Task: estimate the PET-OMAD-S (machine-learned potential) result for HfW3Si4 [Pmm2].
Answer: unit cell volume 122.5 Å³, number of formula units Z 1 and volume per atom 15.31 Å³

Q: What does HSEsol give for skutterudite CoAs3 [Im-3]?
A: The unit cell volume is 530.6 Å³ and the number of atoms in the cell is 32.

Q: What does PET-MAD-S 1.6+D3(BJ) (machine-learned potential) give for Li2Ga2SeS3 [C2]?
A: The unit cell volume (16 atoms) is 325.7 Å³.

Task: estimate the vdW-DF2 result for 9R-BaRuO3.
Answer: unit cell volume (hexagonal axes) 675.9 Å³ and number of atoms in the cell 45

Q: What does DFT (PBE) give for NaBiTi2O6 [R3]?
A: The unit cell volume (hexagonal axes, 30 atoms) is 364.4 Å³.

Task: estimate the MACE-MPA-0 (machine-learned potential) result for TaW4ZrN6 [P-6m2].
Answer: unit cell volume (12 atoms) 125.4 Å³

Q: What does DFT (r2SCAN) give for CsHg [Pm-3m]?
A: The unit cell volume (Z = 1) is 92.47 Å³ and the volume per atom is 46.24 Å³.

Q: What does optPBE-vdW give for Pd2CuSn4 [C2/m]?
A: The unit cell volume is 306.2 Å³ and the number of atoms in the cell is 14.

Q: What does DFT (r2SCAN) give for KLiNiP2 [Cmcm]?
A: The unit cell volume (Z = 4) is 378.6 Å³.

Task: estimate the r²SCAN+rVV10 result for BiPtAlSe4 [Cm].
Answer: unit cell volume (Z = 4) 703.9 Å³ and volume per atom 25.14 Å³

Task: estimate the PET-OMat-S+D3(BJ) (machine-learned potential) result for Sr2GaTaO6 [I4/m].
Answer: unit cell volume 248.6 Å³ and number of formula units Z 2

Q: What does r²SCAN+rVV10 give for Ba5La3Ga4O16 [P1]?
A: The unit cell volume (Z = 1) is 436.8 Å³ and the volume per atom is 15.60 Å³.

Task: estimate the optB88-vdW result for Rb2SBr4 [I4/mmm].
Answer: unit cell volume 507.5 Å³ and number of atoms in the cell 14

Task: estimate the r²SCAN+U result for LiMnVO4F [P-1].
Answer: unit cell volume 191.0 Å³ and number of formula units Z 2

Q: What does PET-OMat-S (machine-learned potential) give for ScZrPd6 [P4/mmm]?
A: The unit cell volume is 129.4 Å³ and the number of formula units Z is 1.

Q: What does DFT (r2SCAN) give for β-Y2Si2O7 [C2/m]?
A: The unit cell volume is 286.7 Å³ and the number of formula units Z is 2.

Q: What does MACE-MPA-0 (machine-learned potential) give for Sr2ZrHfO6 [Fm-3m]?
A: The unit cell volume (40 atoms) is 579.4 Å³.

Task: estimate the DFT (r2SCAN) result for Sc2Co2Pd2CdIn [P4mm].
Answer: unit cell volume (Z = 1) 130.7 Å³

Q: What does DFT (r2SCAN) give for Sr3ZrO5 [Immm]?
A: The unit cell volume (Z = 2) is 290.3 Å³ and the volume per atom is 16.13 Å³.

Task: estimate the DFT (PBE) result for AlGaPAs [I212121].
Answer: unit cell volume 355.2 Å³ and number of formula units Z 4

Task: estimate the PET-OMat-S (machine-learned potential) result for LaFeGe3 [I4mm].
Answer: unit cell volume (Z = 2) 191.4 Å³

Task: estimate the DFT (r2SCAN) result for CaAlGe3 [R-3m].
Answer: unit cell volume (hexagonal axes, 30 atoms) 671.1 Å³

Task: estimate the r²SCAN+rVV10 result for Na3MgSbTe [R3m].
Answer: unit cell volume (hexagonal axes, 18 atoms) 529.7 Å³

Q: What does DFT (PBEsol) give for cubic perovskite CsZnF3?
A: The unit cell volume (5 atoms) is 74.18 Å³.